Within r2SCAN+rVV10, BiCsGaH (P3m1, trigonal) is found to have a volume per atom of 29.3 Å³/atom.